| Formula | Symmetry | System | Theory | Remark | Result |
|---|---|---|---|---|---|
| Al4GeO8 | C2/m, monoclinic | Al-on-Ge antisite (AlGe) | r2SCAN with HSE06 band edges | further charges may be stable | unpaired electron number in the q = 0 state 1; unpaired electron number in the q = -1 state 0.00 |
| La2CuScO6 | P21/c | - | r2SCAN+U | - | maximum on-site magnetic moment 1.01 μB; saturation magnetization 0.00 T; energy advantage of parallel spin alignment over the best alternative arrangement -15 meV per magnetic atom |